Simulation summary

Calculations on the 119Sn Mössbauer spectrum of Ba2InSnS5 in Cmc21 with r²SCAN+rVV10 yield a Sn isomer shift relative to CaSnO₃ or SnO₂ of 2.17 mm/s, a Mössbauer quadrupole splitting of tin of 1.00 mm/s, a V_zz(Sn) of -11.0 ×10²¹ V/m² and a quadrupole asymmetry parameter for tin of 0.81.
Calculations on Ra₄SrO₅ in No. 87 with TPSS (remark: doubtful: it includes the strain energy of another functional's geometry) yield a heat of formation of -2.42 eV per atom.
With r2SCAN meta-GGA, we obtain for MgCoAl₄ in No. 51 a plasma frequency of 3.98 eV, a root-mean-square Fermi velocity of 6.39 ×10⁵ m/s, a λ × ρ_0 of 21.6 ×10⁻¹⁶ Ω m², a lowest plasma frequency ω_p of 3.20 eV, a maximum plasma frequency of 5.17 eV and a ρ × λ (best axis) of 13.3 ×10⁻¹⁶ Ω m².
With Boltzmann equation in the hybrid HSE06, with K's mass set to 156, we obtain for KNiO₂ in No. 12 (temperature: 300, mass of: K, mass: 156.0) (remark: without scattering by spins) a HSE06 phonon thermal conductivity in the b direction at 300 K from Boltzmann transport theory with one element's mass artificially altered of 1.24 W/(m K) and a lattice thermal conductivity along the c axis at 300 K (BTE, HSE06) with the atomic mass of one element altered of 15.57 W/(m K).
With r2SCAN meta-GGA, we obtain for NaHf₂Te₃ in No. 187 a magnetization M of 0.00 μ_B/atom.
With HSE06 hybrid DFT, we obtain for MgPd₂Ag in No. 225 a density of states within about 0.2 eV of the Fermi energy of 0.145 states/eV per atom.
Calculations on Zr₅Ga₂Bi₂ in No. 64 with r2SCAN meta-GGA yield an unscreened Drude ħω_p of 2.28 eV, a minimum unscreened ħω_p over polarizations of 2.05 eV, a lowest volume plasmon energy E_p of 16.38 eV, an opaque-surface solar absorptance α_sol of 50 %, a luminous transmittance of a 10 nm thick film of 29 % and a width of the energy range where the principal components of Re ε differ in sign of 0.00 eV.
With r²SCAN+rVV10 shifted to the HSE06 gap, we obtain for RbPuCl5 in C2/c a computed energy difference ΔE (absorption onset minus band gap) of 0.16 eV, an E_onset (direct absorption, α = 10/μm) of 4.01 eV, a direct absorption coefficient at 589 nm of 0.00 per μm and an ideal solar cell efficiency for a 0.5 μm thick absorber with direct absorption only of 8.4 %.
Calculations on TlPdUSe3 in Cmcm with r²SCAN+rVV10 yield a computed E_g^dir of 0.45 eV and a bandgap calculated with spin–orbit coupling (SOC) of 0.28 eV.
With r2SCAN meta-GGA, we obtain for Ca₃Pt₉GeB₂ in No. 164 a mean imaginary part of the interband dielectric function from 800 to 2500 nm of 27.
With r2SCAN meta-GGA, we obtain for orthorhombic Ti₃Sn a percentage lattice strain Δa/a at 1% volume dilatation of 0.32, a percent change in lattice parameter b per 1% change in volume of 0.37 and a percent change in lattice parameter c per 1% change in volume of 0.31.
Calculations on the IrNi₅ (100) surface in No. 12 (15.0 Å film) with r2SCAN meta-GGA (remark: doubtful) yield a vacuum work function of 4.51 eV.
Calculations on Zn₄OF₆ in No. 137 with r2SCAN meta-GGA yield an in-plane (ab) hole effective mass of 3.8 mₑ and a hole effective mass along the c axis of 4.4 mₑ.
With r²SCAN with HSE06 band edges, we obtain for Ge on As's site in ZnAs2 in P43212 (site 8b at 0.17 0.69 0.45) (remark: further charges may be stable) a PL band width W(300 K) for electron capture by the 0 state of 0.20 eV.
With RPBE, we obtain for the (100) surface of Hf4C3N in Pm-3m a RPBE adsorption energy of N of 0.21 eV.
Calculations on TlMnCrSe₃ in No. 11 with r2SCAN meta-GGA yield a V_zz(Tl) of 6.66 ×10²¹ V/m², a quadrupole asymmetry parameter for thallium of 0.96, a V_zz(Mn) of -2.27 ×10²¹ V/m², a quadrupole asymmetry parameter for manganese of 0.18, a magnitude of the Mn quadrupole coupling constant of 18.1 MHz and a highest zero-field quadrupole resonance frequency of the Mn nuclei of 5.40 MHz.
With r2SCAN meta-GGA, we obtain for Y₂Pa₃C₇ in No. 139 an ε_misfit (best symmetry-preserving match on diamond(001)) of 1.1 %, a minimum matching area A_min on diamond(001) for a misfit tolerance of 2% of 13 Å², an ε_misfit for the best simple lattice match to diamond(001) without symmetry breaking of 1.1 % and an epitaxial strain on diamond(001) (best simple lattice match) of 1.1 %.
Calculations on Li2ZrTiRh2Sn2 in P-4m2 with r²SCAN + spin-orbit coupling yield a valence-band spin splitting of 2 meV, a linear spin-splitting coefficient for holes of 0.06 eV Å and a spin-orbit-induced spin splitting in the conduction band of 0.00 meV.
With r2SCAN meta-GGA, we obtain for FeCo₄Al₅ in No. 123 a mean Bader basin volume V_Bader of Fe of 17.3 Å³, a mean Bader basin volume V_Bader of Co of 18.0 Å³ and a mean Bader basin volume V_Bader of Al of 5.4 Å³.
Calculations on a pair made of a Sn-site vacancy and a Sb dopant on a Sn site in rutile stannic oxide with HSE06 hybrid DFT (remark: Sb_Sn–v_Sn(+1) can rearrange into a lower defect; the host may rearrange around Sb_Sn–v_Sn(+1); Sb_Sn–v_Sn can rearrange into a lower defect; v_Sn(0) can rearrange into a lower defect; the host may rearrange around v_Sn(0); v_Sn can rearrange into a lower defect) yield an association energy (E_F at the VBM, > 0 is attractive) of 0.61 eV.
Calculations on CaLaAlHfO₆ in No. 4 with r²SCAN+U ΔSCF, scaled to measurement yield a predicted lowest Ce³⁺ 4f → 5d excitation energy of 4.14 eV.
Calculations on NH₄OsCl₆ in No. 2 with r²SCAN+rVV10 yield a mean Bader basin volume V_Bader of N of 14.8 Å³, a mean Bader basin volume V_Bader of H of 3.0 Å³, a mean Bader basin volume V_Bader of Os of 12.9 Å³ and a mean Bader basin volume V_Bader of Cl of 27.1 Å³.
Calculations on RuNi₂Ge₄ in No. 166 with MACE-MPA-0 (machine-learned potential) yield a lowest q = 0 optical phonon frequency ν_opt (minus sign if imaginary) of 89.49 cm⁻¹.
Calculations on Sr₄SeS₃ in No. 123 (at 600 K) with r²SCAN+rVV10 yield an a-axis lattice thermal conductivity of a single 100 nm grain of 3.2 W/(m K), an intragrain lattice thermal conductivity along b for a grain size of 100 nm of 3.2 W/(m K) and a lattice thermal conductivity κ_L of an individual 100 nm crystallite along the c axis of 2.3 W/(m K).
Calculations on Ti₂VC₂ in No. 63 with r2SCAN meta-GGA yield a DOS(E_F) of 0.51 per eV per atom.
Calculations on ScPtSb(110) covered by VN(100), lattice match 2 with r²SCAN+rVV10 yield a shortest interatomic distance across the interface of 2.16 Å and an interface dipole potential step ΔV of -0.468 eV.
With r2SCAN meta-GGA, we obtain for beryllium diphosphide (BeP₂) in No. 15 (at 600 K) a heat-carrier mean free path (median) of 150 nm, a median speed of heat-carrying phonons of 4.7 km/s and a median phonon lifetime (heat-carrying modes) of 28 ps.
Calculations on Rb2SnI6 in Fm-3m with HSE06 + spin-orbit coupling yield an intrinsic σ/τ at 300 K of 2.9e-05 ×10¹⁸ per Ω m s, an intrinsic σ/τ at 600 K of 0.019 ×10¹⁸ per Ω m s and an intrinsic σ/τ at 900 K of 0.22 ×10¹⁸ per Ω m s.
Calculations on manganese bismuth telluride (Bi₂MnTe₄) in No. 166 (scheme: MBD-FI, parts: layers) with HSE06+MBD-FI (on r²SCAN+rVV10's structures) yield an interlayer binding energy (HSE06+MBD-FI) of 14.9 meV Å⁻².
With r2SCAN meta-GGA, we obtain for the D8m pentamolybdenum trisilicide (110) surface a γ_surf of 2.47 J/m².
With r2SCAN meta-GGA, we obtain for the CaPdPb (112̄1) surface in No. 189 (2 Pd termination above 2 Ca and, on the other side, Pd termination above Pb) an avg. surface energy γ_s of 0.74 J/m² and a tensile surface stress averaged over both faces and all in-plane directions of 1.0 N/m.
With r2SCAN meta-GGA, we obtain for ZrNbNiP in No. 11 an unscreened Drude ħω_p of 3.09 eV, a minimum unscreened ħω_p over polarizations of 2.18 eV, a lowest volume plasmon energy E_p of 19.16 eV, an opaque-surface solar absorptance α_sol of 47 %, a luminous transmittance of a 10 nm thick film of 23 % and a width of the energy range where the principal components of Re ε differ in sign of 0.00 eV.